Q: What does DFT (r2SCAN) give for Y6RuO12 in R-3?
A: The average Y vibrational frequency ωav is 184 cm-1, the average Ru vibrational frequency ωav is 256 cm-1 and the average O vibrational frequency ωav is 401 cm-1.

Task: estimate the DFT (r2SCAN) result for hexagonal yttrium(III) phosphate in P6₂22.
Answer: average Y vibrational frequency ωav 177 cm-1, average P vibrational frequency ωav 657 cm-1 and average O vibrational frequency ωav 507 cm-1

Task: estimate the r2SCAN+rVV10 result for Cs₃LaI₆ in P4₂/m.
Answer: average Cs vibrational frequency ωav 47 cm-1, average La vibrational frequency ωav 106 cm-1 and average I vibrational frequency ωav 61 cm-1

Q: What does DFT (r2SCAN) give for CaAl₂SiO₄(OH)₄ in I4₁/a?
A: The average Ca vibrational frequency ωav is 226 cm-1, the average Al vibrational frequency ωav is 431 cm-1, the average H vibrational frequency ωav is 1689 cm-1, the average Si vibrational frequency ωav is 591 cm-1 and the average O vibrational frequency ωav is 497 cm-1.